Simulation summary

compound  space group  system  theory  remark  result  lab value
tetragonal Ga3Ta5  I4/mcm  -  r2SCAN  -  mean Bader charge (Ta) 0.59 e; mean Bader charge (Ga) -0.98 e  -
orthorhombic Zn4CdTe4Se  Imm2  V_Se  r²SCAN+rVV10 with HSE06 band edges  -  transition level above valence band (+2/0) 0.46 eV; transition level below conduction band (+2/0) 1.57 eV; transition level above valence band (0/-1) 1.63 eV; transition level below conduction band (0/-1) 0.40 eV; transition level above valence band (-1/-2) 1.65 eV; transition level below conduction band (-1/-2) 0.38 eV  -
orthorhombic Ta5Ti5Si6  Amm2  -  r2SCAN  -  states at Fermi level with spin-orbit coupling 0.68 per eV per atom; cohesive energy with spin-orbit coupling 6.25 eV/atom  -
HfZrRh  I4mm  -  r2SCAN  -  volume 19 Å³/atom  -
orthorhombic Zn9Ag2Ca3  Immm  -  r2SCAN  -  states at the Fermi level per eV per atom of its element (Ca 3d) 0.56; states at the Fermi level per eV per atom of its element (Ag 4d) 0.040; states at the Fermi level per eV per atom of its element (Zn 3d) 0.006  -
monoclinic KNH2SeO3  P2_1/c  -  r²SCAN+rVV10  -  electrons per atom (filled shells, K 3p) 6.0; band centre from the valence band top (filled shells, K 3p) -10.59 eV; electrons per atom (filled shells, N 2p) 4.2; band centre from the valence band top (filled shells, N 2p) -3.49 eV; electrons per atom (filled shells, H 1s) 0.5; band centre from the valence band top (filled shells, H 1s) -6.18 eV  -
triclinic K2CdSbS4H(001) slab  P-1  outermost layer H, subsurface S, K and Cd  r²SCAN+rVV10  -  tensile surface stress averaged over directions 0.1 N/m  -
orthorhombic Al2NiIr2Ti3Si  Amm2  -  SevenNet-l3i5 (machine-learned potential)  -  volume 14 Å³/atom  -
zinc-blende GaAs  F-43m  Be on Ga's site next to a vacancy of Ga  HSE06  Be_Ga–v_Ga can rearrange into a lower defect; v_Ga can rearrange into a lower defect  binding energy (positive if they attract) (Be_Ga(-1) + v_Ga(0) → Be_Ga–v_Ga(-1)) -0.02 eV; binding energy (positive if they attract) (Be_Ga(-1) + v_Ga(-1) → Be_Ga–v_Ga(-2)) -0.18 eV; binding energy (positive if they attract) (Be_Ga(-1) + v_Ga(-2) → Be_Ga–v_Ga(-3)) -0.37 eV; binding energy (positive if they attract) (Be_Ga(-1) + v_Ga(-3) → Be_Ga–v_Ga(-4)) -0.92 eV  -
tetragonal Bi2MgCaRb2  P-4m2  -  PBEsol  -  elastic Debye temperature 148.2 K  -
orthorhombic Zn2PtSr  Cmcm  -  r2SCAN  -  field gradient Vzz (Sr) 6.89 ×10²¹ V/m²; field gradient's asymmetry (Sr) 0.99; quadrupole coupling size (Sr) 50.8 MHz; highest NQR line (Sr) 7.76 MHz; field gradient Vzz (Zn) 5.68 ×10²¹ V/m²; field gradient's asymmetry (Zn) 0.35  -
monoclinic Ta2FeSe4  C2/m  -  r2SCAN  -  sizes of spin moments (with spin-orbit coupling, Fe) 3.23 μB  -
orthorhombic Ti3CAs  Cmcm  -  PBEsol  -  density of states within about 0.4 eV of the Fermi level 0.491 states/eV per atom  -
LiInGe2O6  C2/c  -  HSE06  -  theoretical band gap 4.4 eV  -
GaN  -  +2% biaxial (10-10) strain at constant perpendicular cell length  PBEsol  -  lowest optical phonon at the zone centre (negative if imaginary) 136.6 cm⁻¹; mean electronic relative permittivity 6.131; long-wavelength refractive index (mean over directions) 2.476  unstrained GaN (P63mc): refractive index 2.33; unstrained GaN (hexagonal, P63mc): electronic permittivity 5.35 (298 K)
orthorhombic SnAg2BaS4  I222  -  r²SCAN's bands fitted to HSE06's (with spin-orbit coupling)  -  band gap of the bands used, in HSE06 with spin-orbit coupling 1.32 eV  -